DFT results

With r2SCAN meta-GGA, we obtain for Nb3Te4 (C2/m) an energy above hull (E_hull) of 56 meV per atom, an energy of cohesion of 4.56 eV per atom, a density of states at the Fermi level of 0.16 per eV per atom, a γ_band of 2.73 mJ/(mol K²), a density of 7.52 g/cc and an E_form (SOC) of -0.495 eV per atom. Experimentally, Nb3Te4 (P63/m) has a Sommerfeld coefficient of 18.69 mJ/(mol K²).
With r2SCAN meta-GGA, we obtain for IrHf2Ge2 (P4/mbm) an energy above hull (E_hull) of 37 meV per atom, an energy of cohesion of 6.30 eV per atom, a density of states at the Fermi level of 0.50 per eV per atom, a γ_band of 5.90 mJ/(mol K²), a density of 13.5 g/cc and an E_form (SOC) of -0.770 eV per atom.
Calculations on In5Zn2Y4 (P2/m) with r2SCAN meta-GGA yield an energy above hull (E_hull) of 89 meV per atom, an energy of cohesion of 3.37 eV per atom, a density of states at the Fermi level of 0.62 per eV per atom, a γ_band of 16.1 mJ/(mol K²) and a density of 6.53 g/cc.
Calculations on Ga11Ca3 (Immm) with r2SCAN meta-GGA yield an energy above hull (E_hull) of 48 meV per atom, an energy of cohesion of 3.07 eV per atom, a density of states at the Fermi level of 0.33 per eV per atom, a γ_band of 11.1 mJ/(mol K²) and a density of 5.36 g/cc.
With r2SCAN meta-GGA, we obtain for SnPt3Pd6 (P2_1/m) an energy above hull (E_hull) of 47 meV per atom, an energy of cohesion of 4.67 eV per atom, a density of states at the Fermi level of 1.16 per eV per atom, a γ_band of 27.3 mJ/(mol K²), a density of 14.39 g/cc and an E_form (SOC) of -0.180 eV per atom.
Calculations on Sr2MgAl3 (R-3m) with r2SCAN meta-GGA yield an energy above hull (E_hull) of 29 meV per atom, an energy of cohesion of 2.90 eV per atom, a density of states at the Fermi level of 0.52 per eV per atom, a γ_band of 7.44 mJ/(mol K²) and a density of 3.09 g/cc.
Calculations on Zn2LaBaGe2 (P-3m1) with r2SCAN meta-GGA yield an energy above hull (E_hull) of 5 meV per atom, an energy of cohesion of 3.47 eV per atom, a density of states at the Fermi level of 0.53 per eV per atom, a γ_band of 7.50 mJ/(mol K²) and a density of 6.04 g/cc.
Calculations on Ce3Cr2N6 (I4/mmm) with r2SCAN meta-GGA yield an energy above hull (E_hull) of 0.0 meV per atom, an energy of cohesion of 5.67 eV per atom, a density of states at the Fermi level of 0.63 per eV per atom, a γ_band of 16.2 mJ/(mol K²) and a density of 7.33 g/cc.
With r2SCAN+rVV10, we obtain for CeAm3As4 (Cmmm) an energy above hull (E_hull) of 2 meV per atom, an energy of cohesion of 4.48 eV per atom, a density of states at the Fermi level of 1.03 per eV per atom, a γ_band of 19.44 mJ/(mol K²) and a density of 9.30 g/cc.
Calculations on BiPd9Sc2 (P4/mmm) with r2SCAN meta-GGA yield an energy above hull (E_hull) of 0.0 meV per atom, an energy of cohesion of 4.60 eV per atom, a density of states at the Fermi level of 0.19 per eV per atom, a γ_band of 5.4 mJ/(mol K²), a density of 10.75 g/cc and an E_form (SOC) of -0.647 eV per atom.
With r2SCAN meta-GGA, we obtain for ScY4 (I4/mmm) an energy above hull (E_hull) of 68 meV per atom, an energy of cohesion of 4.03 eV per atom, a density of states at the Fermi level of 0.98 per eV per atom, a γ_band of 11.60 mJ/(mol K²) and a density of 4.20 g/cc.
With r2SCAN meta-GGA, we obtain for Au5Zn (C2/m) an energy above hull (E_hull) of 24 meV per atom, an energy of cohesion of 3.17 eV per atom, a density of states at the Fermi level of 0.28 per eV per atom, a γ_band of 3.90 mJ/(mol K²), a density of 17.09 g/cc and an E_form (SOC) of -0.081 eV per atom.
With r2SCAN meta-GGA, we obtain for FeNi3As2 (P-1) an energy above hull (E_hull) of 104 meV per atom, an energy of cohesion of 4.21 eV per atom, a density of states at the Fermi level of 0.53 per eV per atom, a γ_band of 7.56 mJ/(mol K²) and a density of 8.43 g/cc.
Calculations on PaTlLiS4 (P2_1/m) with r2SCAN meta-GGA yield an energy above hull (E_hull) of 67 meV per atom, an energy of cohesion of 4.41 eV per atom, a density of states at the Fermi level of 0.09 per eV per atom, a γ_band of 1.54 mJ/(mol K²), a density of 5.90 g/cc and an E_form (SOC) of -1.279 eV per atom.
Calculations on Nb3Tl2TeS6 (P-62m) with r2SCAN meta-GGA yield an energy above hull (E_hull) of 53 meV per atom, an energy of cohesion of 4.63 eV per atom, a density of states at the Fermi level of 0.41 per eV per atom, a γ_band of 11.5 mJ/(mol K²), a density of 6.18 g/cc and an E_form (SOC) of -0.992 eV per atom.
With r2SCAN meta-GGA, we obtain for Zn2CoZr (Pmmn) an energy above hull (E_hull) of 71 meV per atom, an energy of cohesion of 3.56 eV per atom, a density of states at the Fermi level of 0.59 per eV per atom, a γ_band of 5.60 mJ/(mol K²) and a density of 7.66 g/cc.